At the r²SCAN+rVV10 with HSE06 band edges level, an interstitial H atom (H$_\text{i}$) in monoclinic AgGaTeSe in No. 9 shows a (1-/1+) defect level above the top of the valence band of 0.81 eV and a (1-/1+) defect level below the bottom of the conduction band of 0.49 eV.
At the HSE06 level, an Ag vacancy defect (Vac$_\text{Ag}$) in monoclinic Ag$_2$CdSiSe$_3$S in No. 8 shows an acceptor ionization energy (1-/0) of 0.11 eV and a (1-/0) defect level below the bottom of the conduction band of 1.41 eV.
At the PBE0 level, Ge on Zr's site next to Y on Zr's site in monoclinic ZrO2 in P21/c shows an acceptor ionization energy (1-/0) of 1.28 eV and a (3-/1-) defect level above the top of the valence band of 4.35 eV.
According to DD-RSH-CAM, an interstitial Co atom (Co$_\text{i}$) in 4H-SiC has a (1+/2+) defect level above the top of the valence band of 0.68 eV and a (1+/2+) defect level below the bottom of the conduction band of 2.68 eV.
According to r²SCAN with HSE06 band edges, Al substituting for Be (Al$_\text{Be}$) in wurtzite BeTe (remark: further charges may be stable) has a (1-/1+) defect level above the top of the valence band of 2.36 eV and a (1-/1+) defect level below the bottom of the conduction band of 0.56 eV.
At the r²SCAN with HSE06 band edges level, an Ag vacancy defect (Vac$_\text{Ag}$) in chalcopyrite AgInS$_2$ in No. 122 shows an acceptor ionization energy (1-/0) of 0.08 eV and a (1-/0) defect level below the bottom of the conduction band of 1.39 eV.
At the r²SCAN with HSE06 band edges level, a native Sr interstitial (Sr$_\text{i}$) in scheelite-type SrMoO$_4$ (remark: further charges may be stable) shows a (1+/2+) defect level above the top of the valence band of 3.62 eV, a (1+/2+) defect level below the bottom of the conduction band of 1.63 eV, a (0/1+) defect level above the top of the valence band of 4.33 eV and a donor ionization energy (0/1+) of 0.92 eV.
According to r²SCAN with HSE06 band edges, Al vacancy in monoclinic GaAlO3 in C2/m has a (3-/2-) defect level above the top of the valence band of 2.77 eV and a (3-/2-) defect level below the bottom of the conduction band of 2.37 eV.
At the HSE06 level, W substituting for Ta (W$_\text{Ta}$) in T-YTaO$_4$ in No. 88 shows a (0/1+) defect level above the top of the valence band of 4.00 eV, a donor ionization energy (0/1+) of 2.06 eV, an acceptor ionization energy (1-/0) of 4.68 eV and a (1-/0) defect level below the bottom of the conduction band of 1.38 eV.
At the r²SCAN with HSE06 band edges level, an O vacancy defect (Vac$_\text{O}$) in ilmenite LiNbO$_3$ (remark: further charges may be stable) shows a (1+/2+) defect level above the top of the valence band of 3.81 eV and a (0/1+) defect level above the top of the valence band of 3.94 eV.
According to r²SCAN with HSE06 band edges, a F vacancy defect (Vac$_\text{F}$) in orthorhombic Ba$_2$Y(CO$_3$)$_2$F$_3$ in No. 60 (site 4c at 0 0.1 0.25) (remark: further charges may be stable) has a (0/1+) defect level above the top of the valence band of 5.29 eV, a donor ionization energy (0/1+) of 2.07 eV, an acceptor ionization energy (1-/0) of 5.91 eV and a (1-/0) defect level below the bottom of the conduction band of 1.46 eV.
At the HSE06 level, Zr substituting for Hf (Zr$_\text{Hf}$) in a-HfO$_2$ (mean over sites) (remark: this method failed its lab check; a learned potential made the glass; the carrier often lies away from the defect) shows a (0/1+) defect level above the top of the valence band of 0.91 eV, a donor ionization energy (0/1+) of 4.71 eV, an acceptor ionization energy (1-/0) of 4.99 eV and a (1-/0) defect level below the bottom of the conduction band of 0.63 eV.